Computed values

With PET-OMat-S (machine-learned potential), we obtain for MoN₄Na₂Si (I-4, #82) a bulk modulus of 81 GPa.